DFT results

We ran DFT-r2SCAN on YGa₄Al (space group Pmma, #51) and found that its reflectance at 450 nm is 76 %, its reflectance at 550 nm is 77 %, its reflectance at 633 nm is 76 % and its reflectance at 650 nm is 76 %.
When HfGeO4 (space group I41/a) is calculated with HSE06+D3, the computed E_gap is 6.3 eV.
We ran r²SCAN with HSE06 band edges on F on O's site in MgZn2O3 (space group Imm2) (site 2b at 0 0.5 0.74, in the growth that favours it most) and found that its midgap formation energy is -0.30 eV.
We ran DFT (LDA) on In substituting for Nb (5-fold site) in Ba2Nb5O9 (space group P4/mmm) (1 in 10) and found that its DOS near EF (about ±0.4 eV) is 0.228 states/eV per atom.
When electrons as charge carriers in Ag₂CdSnTe₃S (space group Cm, #8) is calculated with HSE06 with spin–orbit coupling, the Seebeck coefficient (1e+18 cm⁻³ doping, 900 K) is -311 μV/K, the Seebeck coefficient (1e+19 cm⁻³ doping, 900 K) is -227 μV/K and the Seebeck coefficient (1e+20 cm⁻³ doping, 900 K) is -128 μV/K.
We ran r²SCAN+rVV10 on TiW(100) [Fd3̄m] [bcc (100)]/RuAl(100) [Pm3̄m] and found that its W_sep is 6.00 J/m², its shortest interatomic distance across the interface is 2.22 Å and its junction contact potential is -0.55 eV.
When BaAuGe₂ (space group Cmcm, #63) is calculated with DFT-r2SCAN, the total DOS at the Fermi energy calculated with SOC is 0.40 per eV per atom.
When PdHfF₆ (space group Fm3̄m, #225) is calculated with DFT-r2SCAN, the dNN(Hf–F) is 2.00 Å and the dNN(Pd–F) is 2.16 Å.